Calculated properties

orthorhombic SnBaRb2Sb2 (Pmc21)
functional: r2SCAN+rVV10
unit cell volume (Z = 2): 473.2 Å³

rhombohedral Bi2SrHg4 (R-3m)
functional: r²SCAN
unit cell volume (hexagonal axes): 633.3 Å³
number of atoms in the cell: 21

Cs4Ge(P2Se6)2 (Pca21)
functional: GGA-PBEsol
remark: it relaxed far from the starting structure
cell volume V: 2678 Å³
number of atoms in the cell: 84

trigonal IrTeCl (P-3)
functional: r2SCAN+D4
cell volume V: 431.8 Å³
number of atoms in the cell: 18
volume per atom: 23.99 Å³

hexagonal CrSrAs (P63/mmc)
functional: r²SCAN
conventional cell volume: 150.2 Å³
number of atoms in the cell: 6

Al2AsP (P-4m2)
functional: r²SCAN
unit cell volume (4 atoms): 86.90 Å³
volume per atom: 21.72 Å³

monoclinic HgCdS2 (C2)
functional: PET-MAD-S 1.6 (machine-learned potential)
conventional cell volume: 547.0 Å³
number of atoms in the cell: 24

monoclinic Al3Cu4 (C2/m)
functional: EAM (force field)
volume of the conventional unit cell (14 atoms): 179.4 Å³

cubic HfCs2F6 (Fm-3m)
functional: PET-MAD-S 1.6 (machine-learned potential)
unit cell volume (36 atoms): 765.0 Å³

gillespite (FeBaSi4O10)
functional: r2SCAN+rVV10
volume of the unit cell: 908.8 Å³
number of atoms in the cell: 64

Re2SeTe3 (Imm2)
functional: rev-vdW-DF2
unit cell volume (24 atoms): 578.1 Å³

cubic ScF3 (Pm-3m)
functional: GGA-PBE
cell volume V: 66.87 Å³
number of atoms in the cell: 4

trigonal Sn4Te2S3Se3 (P3m1)
functional: BEEF-vdW
remark: doubtful: it relaxed to a cell whose proportions differ from the given one's by over 8%
volume of the unit cell (12 atoms): 355.7 Å³

monoclinic Ga3Ti2Zr4N3 (C2/c)
functional: r²SCAN
cell volume: 717.1 Å³
number of atoms in the cell: 48
volume per atom: 14.94 Å³

monoclinic Nb2NaKS6 (Cm)
functional: GGA-PBEsol
conventional cell volume: 443.1 Å³
number of formula units Z: 2

Pb4Cd2Se5S (C2/m)
functional: SevenNet-0 (machine-learned potential)
volume of the unit cell (24 atoms): 658.8 Å³